DFT results

According to r2SCAN, Zr₂IrZn₁₆ (R3m) has a bare Drude plasma energy of 2.98 eV, a lowest principal unscreened plasma frequency of 2.57 eV, a lowest bulk plasmon energy of 13.78 eV, a percentage of solar radiation absorbed by an opaque slab of 41 %, a luminous transmittance T_lum for a 10 nm thin film of 24 % and a hyperbolic bandwidth of 0.00 eV.

At the r2SCAN level, Mg14ZrNi (P-6m2) shows a bare Drude plasma energy of 3.58 eV, a lowest principal unscreened plasma frequency of 2.29 eV, a lowest bulk plasmon energy of 11.65 eV, a −ε1/ε2 at 633 nm of 0.88, a percentage of solar radiation absorbed by an opaque slab of 25 % and a luminous transmittance T_lum for a 10 nm thin film of 20 %.

According to r2SCAN, CaHf2Pd3 (P4/mmm) has a bare Drude plasma energy of 4.77 eV, a lowest principal unscreened plasma frequency of 3.17 eV, a lowest bulk plasmon energy of 11.51 eV, a −ε1/ε2 at 633 nm of 0.29, a percentage of solar radiation absorbed by an opaque slab of 42 % and a luminous transmittance T_lum for a 10 nm thin film of 44 %.

According to r2SCAN, MnRu₂As (Fm3̄m) has a bare Drude plasma energy of 4.29 eV, a lowest bulk plasmon energy of 20.71 eV, a percentage of solar radiation absorbed by an opaque slab of 47 %, a luminous transmittance T_lum for a 10 nm thin film of 20 % and an average interband contribution to Im(ε) in the 800–2500 nm range of 22.

According to r2SCAN, La₄AuZn₃ (P4/mmm) has a bare Drude plasma energy of 3.87 eV, a lowest principal unscreened plasma frequency of 2.95 eV, a lowest bulk plasmon energy of 11.76 eV, a −ε1/ε2 at 633 nm of 0.28, a percentage of solar radiation absorbed by an opaque slab of 37 % and a luminous transmittance T_lum for a 10 nm thin film of 23 %.

At the r2SCAN level, Pa₂OsSi₂ (Immm) shows a bare Drude plasma energy of 3.91 eV, a lowest principal unscreened plasma frequency of 2.97 eV, a lowest bulk plasmon energy of 17.63 eV, a −ε1/ε2 at 633 nm of 0.17, a percentage of solar radiation absorbed by an opaque slab of 38 % and a luminous transmittance T_lum for a 10 nm thin film of 21 %.

According to r2SCAN, CaAg₂Al (R3̄m) has a bare Drude plasma energy of 6.32 eV, a lowest principal unscreened plasma frequency of 4.90 eV, a lowest bulk plasmon energy of 3.31 eV, a width of the transparent window on the high-energy side of the plasmon of 0.00 eV, a −ε1/ε2 at 633 nm of 2.0 and a percentage of solar radiation absorbed by an opaque slab of 27 %.

At the r2SCAN level, Zr3Rh (Cmcm) shows a bare Drude plasma energy of 3.10 eV, a lowest principal unscreened plasma frequency of 2.68 eV, a lowest bulk plasmon energy of 13.91 eV, a −ε1/ε2 at 633 nm of 0.14, a percentage of solar radiation absorbed by an opaque slab of 37 % and a luminous transmittance T_lum for a 10 nm thin film of 18 %.

At the r2SCAN+rVV10 level, Ca₂Os₂I (P6₃/mmc) shows a bare Drude plasma energy of 2.25 eV, a lowest principal unscreened plasma frequency of 0.12 eV, a lowest bulk plasmon energy of 14.59 eV, a percentage of solar radiation absorbed by an opaque slab of 61 %, a luminous transmittance T_lum for a 10 nm thin film of 57 % and a hyperbolic bandwidth of 0.00 eV.

According to r2SCAN, HfTiCSe (R3m) has a bare Drude plasma energy of 1.96 eV, a lowest principal unscreened plasma frequency of 1.56 eV, a lowest bulk plasmon energy of 21.31 eV, a percentage of solar radiation absorbed by an opaque slab of 53 %, a luminous transmittance T_lum for a 10 nm thin film of 39 % and a hyperbolic bandwidth of 0.00 eV.

According to r2SCAN+rVV10, NiPd₃Se₈ (C2/m) has a bare Drude plasma energy of 4.13 eV, a lowest principal unscreened plasma frequency of 3.90 eV, a −ε1/ε2 at 633 nm of 0.33, a percentage of solar radiation absorbed by an opaque slab of 33 % and a luminous transmittance T_lum for a 10 nm thin film of 18 %.

According to r2SCAN+U, MnCr₂SbO₈ (Cmmm) has a bare Drude plasma energy of 1.04 eV, a lowest principal unscreened plasma frequency of 0.63 eV, a lowest bulk plasmon energy of 0.75 eV, a width of the transparent window on the high-energy side of the plasmon of 0.00 eV, a percentage of solar radiation absorbed by an opaque slab of 80 % and a luminous transmittance T_lum for a 10 nm thin film of 83 %.

According to r2SCAN, Ca₂Ni₃PtSn₄ (P4̄m2) has a bare Drude plasma energy of 4.73 eV, a lowest principal unscreened plasma frequency of 3.54 eV, a lowest bulk plasmon energy of 13.89 eV, a −ε1/ε2 at 633 nm of 0.64, a percentage of solar radiation absorbed by an opaque slab of 37 % and a luminous transmittance T_lum for a 10 nm thin film of 40 %.

According to r2SCAN, Y₅Ru₃Ga₂ (I2₁3) has a bare Drude plasma energy of 1.83 eV, a lowest bulk plasmon energy of 14.16 eV, a percentage of solar radiation absorbed by an opaque slab of 47 %, a luminous transmittance T_lum for a 10 nm thin film of 20 % and an average interband contribution to Im(ε) in the 800–2500 nm range of 29.

At the r2SCAN level, Nb₃V (Fm3̄m) shows a bare Drude plasma energy of 4.36 eV, a lowest bulk plasmon energy of 10.47 eV, a −ε1/ε2 at 633 nm of 0.06, a percentage of solar radiation absorbed by an opaque slab of 33 %, a luminous transmittance T_lum for a 10 nm thin film of 18 % and an average interband contribution to Im(ε) in the 800–2500 nm range of 65.

At the r2SCAN level, BaPt3GeSb (Cmcm) shows a bare Drude plasma energy of 3.23 eV, a lowest principal unscreened plasma frequency of 2.81 eV, a lowest bulk plasmon energy of 9.91 eV, a percentage of solar radiation absorbed by an opaque slab of 52 %, a luminous transmittance T_lum for a 10 nm thin film of 28 % and a hyperbolic bandwidth of 0.00 eV.

At the r2SCAN level, La₄Cu (I4/m) shows a bare Drude plasma energy of 3.04 eV, a lowest bulk plasmon energy of 10.63 eV, a −ε1/ε2 at 633 nm of 0.47, a percentage of solar radiation absorbed by an opaque slab of 34 %, a luminous transmittance T_lum for a 10 nm thin film of 21 % and a hyperbolic bandwidth of 0.00 eV.

At the r2SCAN level, Ir2ZnAl8 (C2/m) shows a bare Drude plasma energy of 4.15 eV, a lowest principal unscreened plasma frequency of 3.70 eV, a lowest bulk plasmon energy of 18.46 eV, a percentage of solar radiation absorbed by an opaque slab of 43 %, a luminous transmittance T_lum for a 10 nm thin film of 17 % and a hyperbolic bandwidth of 0.00 eV.

According to r2SCAN, Ba₂BiCu₂S₅ (C2/m) has a bare Drude plasma energy of 1.32 eV, a lowest principal unscreened plasma frequency of 0.42 eV, a lowest bulk plasmon energy of 0.88 eV, a width of the transparent window on the high-energy side of the plasmon of 0.00 eV, a percentage of solar radiation absorbed by an opaque slab of 75 % and a luminous transmittance T_lum for a 10 nm thin film of 84 %.

At the r2SCAN level, Pt₃Ag₇ (C2/m) shows a bare Drude plasma energy of 5.83 eV, a lowest principal unscreened plasma frequency of 5.51 eV, a −ε1/ε2 at 633 nm of 0.57, a percentage of solar radiation absorbed by an opaque slab of 34 %, a luminous transmittance T_lum for a 10 nm thin film of 31 % and a hyperbolic bandwidth of 0.00 eV.

At the r2SCAN level, Pd2GaAl (P21) shows a bare Drude plasma energy of 4.38 eV, a lowest principal unscreened plasma frequency of 4.28 eV, a lowest bulk plasmon energy of 17.73 eV, a percentage of solar radiation absorbed by an opaque slab of 43 %, a luminous transmittance T_lum for a 10 nm thin film of 22 % and a hyperbolic bandwidth of 0.00 eV.

According to r2SCAN, Y₂SiAs (Cmcm) has a bare Drude plasma energy of 2.63 eV, a lowest principal unscreened plasma frequency of 2.14 eV, a lowest bulk plasmon energy of 15.93 eV, a percentage of solar radiation absorbed by an opaque slab of 58 %, a luminous transmittance T_lum for a 10 nm thin film of 39 % and a hyperbolic bandwidth of 0.00 eV.

At the r2SCAN level, Sc₃ZnAl₃Ge₂ (P6̄2m) shows a bare Drude plasma energy of 3.18 eV, a lowest principal unscreened plasma frequency of 2.90 eV, a lowest bulk plasmon energy of 15.59 eV, a percentage of solar radiation absorbed by an opaque slab of 44 %, a luminous transmittance T_lum for a 10 nm thin film of 15 % and a hyperbolic bandwidth of 0.00 eV.

According to r2SCAN, EuNpP₂ (R3̄m) has a bare Drude plasma energy of 1.81 eV, a percentage of solar radiation absorbed by an opaque slab of 65 % and a luminous transmittance T_lum for a 10 nm thin film of 46 %.